DFT results

SrAu2S4O16 [C2/c, #15] by DFT-HSE06 => ε∞ 2.77, index of refraction 1.66, refractive index anisotropy (Δn) 0.348, sub-bandgap reflectance 0.062, electronic polarisability 32.6 Å³ per formula unit
cubic gallium phosphide, Si_Ga-O_P associate by DFT-HSE06 (remark: O_P–Si_Ga(-2) has rearranged away from the named sites) => binding energy Eb (Fermi level at the conduction band minimum, positive means attraction) 1.58 eV
lanthanum silver telluride (La5AgTe4) [Immm, #71] by r2SCAN+rVV10 (remark: metallic, and in good metals electrons carry most of the heat) => B/G 2.27, longitudinal speed of sound 3.74 km/s, transverse sound velocity 1.97 km/s, average sound velocity 2.20 km/s, Debye temperature 204 K, κ_min 0.41 W m-1 K-1
SnCd2Te3 [Pmn21] by DFT-HSE06 => crystallographic density Dx 5.103 g/cm³, average nearest-neighbour interatomic distance 2.842 angstrom, lattice parameter a 4.503 angstrom, unit-cell edge length b 16.32 angstrom, unit-cell parameter c 6.432 angstrom, average Sn-site bond length (4 nearest neighbors) 3.292 angstrom
C4H6I2N2Zn [Cmcm], at 8 GPa by DFT (LDA) (remark: doubtful) => reciprocal of the direction-averaged inverse hole effective mass 0.582 m0
C16Co2F24Se8 [P-1, #2] by PBEsol+DMFT => long-time d-shell moment in the paramagnet (maximum over sites) 0.433 Bohr magnetons, maximum equal-time d-shell moment 1.405 Bohr magnetons
intermetallic LaScPt2Zn [I-4m2, #119], ε_biax = -3% in the (001) plane by DFT-HSE06 => mean density of states in a window of roughly ±0.2 eV centred on EF 0.473 states/eV per atom, E_strained − E_unstrained 17.06 meV per atom, half-trace of the in-plane stress tensor (compression negative) -4.814 GPa
Cu2MgSiS4(010)/MgPSe3(0001) interface by r2SCAN+rVV10 with HSE06 band edges => hole barrier from the film into the substrate 1.06 eV, electron barrier from the substrate into the film 1.17 eV
Ti3La3O8Se2 [P2_1/m, #11] by r2SCAN+U => convex hull distance ΔE_hull 0.0 meV per atom, crystallographic density Dx 5.50 g/cm³
copper chromium hafnium selenide (Cu2Cr3HfSe8) [R-3m, #166], temp. 300 K by DFT-r2SCAN (remark: metallic, and in good metals electrons carry most of the heat; the lattice part leaves out scattering by electrons, so may be too high) => a-axis phonon thermal conductivity κph 5.4 W m-1 K-1, lattice thermal conductivity along the b axis 5.4 W m-1 K-1, lattice thermal conductivity along the c axis 4.5 W m-1 K-1
NaAcC2N4 [I422, #97] by DFT-r2SCAN => electron mass m* in the basal (ab) plane 0.73 m0, me* along c 1.0 m0
ordered InP0.5Sb0.5 [P-1, #2], V_P^0 defect (5-fold site), supercell of 36 atoms by DFT-r2SCAN => average outward breathing displacement of the defect's nearest neighbours -0.015 angstrom, maximum host-atom displacement Δr_max 1.155 angstrom
AuCu3-type Pt3Pu by DFT-r2SCAN => unscreened Drude ħω_p 3.95 eV, lowest plasmon energy 13.96 eV, solar absorptance at zero transmittance 48 %, luminous transmittance of a 10 nm thick film 11 %, average interband ε₂ between 800 and 2500 nm 5.9
Ag2ZnTiS4 [I-4] by DFT-r2SCAN => minimum optical phonon frequency ω_min at the Γ point (imaginary modes negative) 36.16 1/cm
ordered Hf0.25Ti0.75O2 [Immm, #71], +0.8% strain applied along the [100] axis by DFT-r2SCAN => cell volume per atom 11.0 Å3/atom
Au2PbP2 [Cmcm] by DFT-r2SCAN => unscreened Drude ħω_p 5.05 eV, minimum unscreened ħω_p over polarizations 4.81 eV, lowest plasmon energy 12.52 eV, plasmonic quality factor −ε1/ε2 at 633 nm 0.04, solar absorptance at zero transmittance 43 %, luminous transmittance of a 10 nm thick film 33 %